Formula, Space group, Method, Remark, Result, experiment
Pd₅InGe, P4/mmm, r2SCAN meta-GGA, -, average QTAIM charge of Pd -0.27 e; average QTAIM charge of In 0.84 e; average QTAIM charge of Ge 0.52 e, -
K₅Li₂NdF₁₀, Pnma, r2SCAN meta-GGA, 4f levels left out, energy above the convex hull 0.0 meV/atom; density 3.31 g cm⁻³, "density = 3.26 g/cm³ (orthorhombic, from lattice constants)"